Crystal, Space group, Method, ε_1 at 633 nm, Imaginary permittivity ε″ at 633 nm
tetragonal LaHfPt, P4/nmm, r2SCAN, 1.6, 19
monoclinic NaCuZrTe2S, C2/m, r2SCAN, 9.5, 11
PdCu2Ga3, Pmc21, r2SCAN, -7.0, 24
Sr3Zn2In4, C2/m, r2SCAN, -4.2, 19
rhombohedral Ba2AuAl, R3m, r2SCAN+rVV10, -8.2, 8.3
Ca3Mg4Cu2, C2/m, r2SCAN, -15, 8.7
CaPdPtIn5, Imm2, r2SCAN, -12, 22
Ba3Ru(CN)3, P63/m, r2SCAN, 7.6, 5.9
tetragonal BaCrCoP2, I-4m2, r2SCAN, 6.8, 13
tetragonal ScNbNi4Al2, P4/mmm, r2SCAN, 8.8, 15
YGaGe, P3m1, r2SCAN, 5.3, 18
tetragonal Y5Pd4Cu, P4/mmm, r2SCAN, -6.4, 8.0